HSE06 gives Sc3AgAl2 (space group P4/mmm) a unit cell volume of 117.9 Å³ and a number of atoms in the cell of 6.

PET-MAD-S 1.6 (machine-learned potential) gives Mo2O3 (space group R-3c) a unit cell volume (hexagonal axes) of 312.3 Å³ and a number of formula units Z of 6.

PBEsol gives tetragonal NbNi2Al3 (space group P4/mmm) a unit cell volume (Z = 1) of 79.38 Å³.

WC gives ZnCd3Se4 (space group P-43m) a unit cell volume (8 atoms) of 215.5 Å³.

LDA gives orthorhombic CdMgAl2Ga2O8 (space group Imm2) a unit cell volume of 287.1 Å³, a number of formula units Z of 2 and a volume per atom of 10.25 Å³.

PBE predicts that hexagonal Ni2Cu3Ag3 (space group P-6m2) has a unit cell volume (Z = 1) of 118.7 Å³ and a volume per atom of 14.83 Å³.

r²SCAN predicts that orthorhombic In2TlAl2Sb5 (space group Imm2) has a unit cell volume of 662.6 Å³ and a number of formula units Z of 2.

MACE-MPA-0+D3(BJ) (machine-learned potential) gives tetragonal magnesium indium selenide (space group I-42m) a unit cell volume of 392.8 Å³, a number of atoms in the cell of 14 and a volume per atom of 28.06 Å³.